Computed values

PET-MAD-S 1.6 (machine-learned potential) gives CaSiBr6 [R-3, #148] a V/N of 29 Å^3/atom.
r2SCAN gives Y2Pt3ZnGa4 [P-4m2, #115] a gallium 4s occupation number per atom of 1.2, a normalized first moment of the occupied Ga 4s projected density of states about E_F of -7.06 eV, a gallium 4p occupation number per atom of 2.4 and a normalized first moment of the occupied Ga 4p projected density of states about E_F of -3.38 eV.
r2SCAN predicts that Hf2NiPt9 [P4/mmm, #123] has a Ni spin moment magnitude (with SOC) of 1.30 μB.
r2SCAN gives La3YNi8 [R3m, #160] a real part of the dielectric function at 633 nm of 3.0 and an ε_2 at 633 nm of 25.
r2SCAN predicts that the Sc3AlO6(11-20) surface [R-3, #148] (half a plane of Sc termination above O, from the bulk band edges) has an E_vac − E_VBM of 4.5 eV.
r2SCAN with HSE06 band edges gives interstitial S in Li3BS3 [Pnma] a (2+/+) thermodynamic transition level above the valence band edge of 0.38 eV, a (2+/+) thermodynamic transition level below the conduction band edge of 3.76 eV, a (+/0) thermodynamic transition level above the valence band edge of 0.49 eV, a (+/0) thermodynamic transition level below the conduction band edge of 3.64 eV, a (0/2-) thermodynamic transition level above the valence band edge of 2.70 eV and a (0/2-) thermodynamic transition level below the conduction band edge of 1.44 eV.
PBEsol predicts that α-WO3 [P4/nmm, #129] (under +4.5% shear between [001] and [110]) has an E_strain of 5.226 meV atom⁻¹ and a σ_shear of 2.683 GPa.
RPBE gives the Li8Ca(110) surface [I4/mmm, #139] a N adsorption energy (RPBE) of -1.66 eV.